Simulation summary

| compound | space group | case | theory | result |
|---|---|---|---|---|
| LaYIr2H4 | Amm2 | element: H | PET-MAD, harmonic (on a structure that the potential relaxed and DFT didn't) | ω_upper/ω_lower of the lowest phonon gap (MLIP, 1 if none) 3.87; vibrational zero-point energy calculated with a machine learning force field 118.7 meV/atom; S_vib (298 K, MLIP) 176.8 J/(mol K); constant-volume heat capacity CV at 298 K (MLIP, harmonic approximation) 116.0 J/(mol K); H-projected average phonon frequency ⟨ω⟩ (ML potential) 1164 cm⁻¹; single-axis rms vibrational amplitude of hydrogen at 298 K with a machine learning interatomic potential 0.147 Å |
| cubic ZrOsH6 | No. 216 | element: H | a learned potential, harmonic, on a structure that the potential relaxed and DFT didn't | ω_upper/ω_lower of the lowest phonon gap (MLIP, 1 if none) 1.21; vibrational zero-point energy calculated with a machine learning force field 167.7 meV/atom; S_vib (298 K, MLIP) 87.2 J/(mol K); H-projected average phonon frequency ⟨ω⟩ (ML potential) 1145 cm⁻¹; single-axis rms vibrational amplitude of hydrogen at 298 K with a machine learning interatomic potential 0.160 Å |
| hexagonal CaCuSb | No. 194 | element: Ca | PET-MAD, harmonic (on a structure that the potential relaxed and DFT didn't) | ω_upper/ω_lower of the lowest phonon gap (MLIP, 1 if none) 1; vibrational zero-point energy calculated with a machine learning force field 24.3 meV/atom; S_vib (298 K, MLIP) 117.3 J/(mol K); constant-volume heat capacity CV at 298 K (MLIP, harmonic approximation) 72.0 J/(mol K); Ca-projected average phonon frequency ⟨ω⟩ (ML potential) 149 cm⁻¹; single-axis rms vibrational amplitude of calcium at 298 K with a machine learning interatomic potential 0.105 Å |
| LiSr3SbO6 | R-3c | element: Sb | a learned potential, harmonic, on a structure that the potential relaxed and DFT didn't | ω_upper/ω_lower of the lowest phonon gap (MLIP, 1 if none) 1.1; vibrational zero-point energy calculated with a machine learning force field 56.8 meV/atom; S_vib (298 K, MLIP) 250 J/(mol K); Sb-projected average phonon frequency ⟨ω⟩ (ML potential) 252 cm⁻¹; single-axis rms vibrational amplitude of antimony at 298 K with a machine learning interatomic potential 0.057 Å |